Computed values

* ordered Mg0.75Hg0.25Te in P-43m, #215, Te-site N (N_Te), in the growth that favours it most: r2SCAN+rVV10 with HSE06 band edges formation energy with Fermi level in mid gap 2.76 eV
* ordered TiRhSb0.5As0.5 in Pm, #6, As-site S (S_As), site 1b at 0.12 0.5 0.87, in the growth that favours it most: r2SCAN with HSE06 band edges formation energy with Fermi level in mid gap 1.51 eV
* Ga1 K6 Na3 Sb4 in P63/mmc, #194, Na-site Mg (Mg_Na), in the growth that favours it most: r2SCAN+rVV10 with HSE06 band edges (remark: further charges may be stable) formation energy with Fermi level in mid gap 0.54 eV
* Ga2 Ge1 O5 in Cmcm, #63, O interstitial (O_i), in the growth that favours it most: r2SCAN with HSE06 band edges formation energy with Fermi level in mid gap 3.69 eV